Calculated properties

formula & symmetry & case & theory & remark & result \\
\hline
orthorhombic LiInSe$_{2}$ & - & Se-on-In antisite defect & HSE06 & - & (+1/0) donor level above the valence band 1.10 eV; (+1/0) donor level below the conduction band 1.55 eV; (0/-1) acceptor level above the valence band 1.43 eV; (0/-1) acceptor level below the conduction band 1.22 eV \\
LiYSiO$_{4}$ & P2$_{1}$/c, no. 14 & - & HSE06 & - & calculated bandgap 6.98 eV \\
CoSnSi$_{2}$ & P2/c, no. 13 & - & r2SCAN & - & E$_{f}$ -0.23 eV/atom \\
BaFe$_{2}$(SeO$_{3}$)$_{4}$ & P2/c, no. 13 & - & r2SCAN+U & - & bandgap pressure coefficient α$_{P}$ 9.6 meV/GPa; calculated volume deformation potential of the band gap a$_{V}$ -0.51 eV; calculated direct band gap deformation potential ∂E$_{g}$,dir/∂ln V -0.35 eV; logarithmic volume derivative of the magnetic moment 0.00; incompressibility K 52.6 GPa \\
C$_{2}$H$_{5}$NaO$_{6}$P$_{2}$Zn & P2$_{1}$/c, no. 14 & S-on-O substitution, site 4e at 0.43 0.08 0.14 & r2SCAN+rVV10 with HSE06 band edges & - & number of unpaired electrons (q = +1) 1; number of unpaired electrons (q = 0) 0.00 \\
Dy$_{2}$ZrS$_{5}$ & Pnma, no. 62 & - & r2SCAN shifted to the HSE06 gap & 4f levels left out & calculated onset–gap separation (E$_{onset}$ − E$_{gap}$) 0.49 eV; optical absorption edge at 10 μm⁻¹ (direct transitions only) 3.02 eV; α$_{dir}$(589 nm) 0.098 per μm; ideal solar conversion efficiency of a 0.5 micron thick PV cell without phonon-assisted absorption 11.1 % \\
Ba2LuNbO6 & Fm-3m & - & r2SCAN & - & shear modulus G 93.8 GPa; modulus of elasticity 234 GPa; Poisson's ratio 0.25; calculated density 7.19 g/cc; incompressibility K 154 GPa; universal anisotropy 0.12 \\
RbAsSeO$_{6}$ & P312, no. 149 & - & r2SCAN & - & electron mass m* in the basal (ab) plane 0.55 m_e; electron effective mass m$_{e}$* along the c direction 1.1 m_e \\
Au$_{14}$InSb & Amm2, no. 38 & - & r2SCAN & - & E$_{f}$ 0.02 eV/atom \\
rock-salt TiC & Fm-3m & electrons & r2SCAN+SOC & The undoped crystal's own electrons and holes change the coefficient by 10 μV/K or more up to 10²¹ per cm³ at 300 K, up to 10²¹ at 600 K and up to 10²¹ at 900 K, and the second set's often at heavier doping and lower temperature too. Those values hang on the overlap, and on giving electrons and holes the same relaxation time. r2SCAN can close a real gap. HSE06 gives these bands no gap & max. power factor/τ (T = 300 K) 1.0 ×10¹⁰ W/(m K² s); max. power factor/τ (T = 600 K) 3.9 ×10¹⁰ W/(m K² s); max. power factor/τ (T = 900 K) 7.3 ×10¹⁰ W/(m K² s) \\
Cu$_{2}$TiTe$_{3}$ & C2/m, no. 12 & conduction-band electrons & r2SCAN+SOC & The undoped crystal's own electrons and holes change the coefficient by 10 μV/K or more up to 10²⁰ per cm³ at 300 K, up to 10²⁰ at 600 K and up to 10²¹ at 900 K, and the second set's often at heavier doping and lower temperature too. Those values, of which some even have their sign reversed, hang on the overlap, and on giving electrons and holes the same relaxation time. r2SCAN can close a real gap & Seebeck coefficient at 600 K and a carrier concentration of 1e+18 cm⁻³ 19 μV K⁻¹; Seebeck coefficient at 600 K and a carrier concentration of 1e+19 cm⁻³ 13 μV K⁻¹; Seebeck coefficient at 600 K and a carrier concentration of 1e+20 cm⁻³ -50 μV K⁻¹; Seebeck coefficient at 600 K and a carrier concentration of 1e+21 cm⁻³ -53 μV K⁻¹ \\
ordered Hg$_{0.4}$Zn$_{0.6}$Se & Cm, no. 8 & Fe-on-Zn substitution (site 1 of 3), 1 in 9 & HISS & doubtful: the cell isn't fully relaxed & calculated largest spacing between adjacent energy levels near the Fermi level 1.115 eV; calculated energy separation between the highest filled and lowest empty states 1.115 eV; net magnetic moment of the simulation cell (spin only) 4 μB; max. atomic spin moment m$_{s}$ 3.653 μB \\
Fm-3m Al(111) on Fm-3m Ir(111) & - & - & r2SCAN+rVV10 & - & interface separation energy 5.46 J m-2; shortest distance across the interface 2.55 Å; ΔΦ (Al relative to Ir) -1.52 eV \\
Sc$_{3}$SbO$_{7}$ & Cmcm, no. 63 & - & HSE06 & - & calculated bandgap 5.15 eV \\
ScCu on Ga2AsP(001) & - & - & r2SCAN & - & interface energy E$_{int}$ -0.91 J m-2 \\
ordered Sn$_{0.75}$Ge$_{0.25}$O$_{2}$ & Immm, no. 71 & - & r2SCAN & - & mean linear thermal expansivity at 100 K 1.2 ppm/K; mean linear thermal expansivity at 200 K 3.1 ppm/K; mean linear thermal expansivity at 300 K 4.4 ppm/K; mean linear thermal expansivity at 400 K 5.2 ppm/K; mean linear thermal expansivity at 500 K 5.6 ppm/K; mean linear thermal expansivity at 700 K 6.1 ppm/K \\